Mg2O4Zr (C2/m); r2SCAN; D_calc 3.75 g/cc; energy above the convex hull of competing phases 97 meV/atom; crystal binding energy relative to isolated atoms 6.13 eV atom⁻¹
AsPtRh (P-62m); r2SCAN; D_calc 13.74 g/cc; energy above the convex hull of competing phases 98 meV/atom; crystal binding energy relative to isolated atoms 4.98 eV atom⁻¹; D(EF) 0.28 per eV per atom
A15 Nb3Pt (Pm-3n); PBEsol; D_calc 11.65 g/cc; energy above the convex hull of competing phases -17 meV/atom; D(EF) 1.30 per eV per atom [experiment: density 11.5 g/cm³]
amorphous Al2O3-Sc2O3 (34 mol% Sc2O3, balance Al2O3); r2SCAN+rVV10 (remark: a learned potential made the glass); material density 3.408 g/cc; modulus of elasticity 142.973 GPa; mean number of nearest neighbours around a cation 5.033; average distance between bonded atoms 1.926 Å; energy of formation -3.426 eV atom⁻¹
ILa11S6TcTe11 (Cm); r2SCANh; D_calc 5.69 g/cc; energy above the convex hull of competing phases 130 meV/atom
MnZr4 (I4/m); r2SCAN; D_calc 6.60 g/cc
Ir2WO6 (P321); r2SCAN+U; D_calc 11.47 g/cc; energy above the convex hull of competing phases 123 meV/atom
N8Si5Sr2 (Cc); r2SCAN; D_calc 3.80 g/cc; energy above the convex hull of competing phases 10 meV/atom; crystal binding energy relative to isolated atoms 5.73 eV atom⁻¹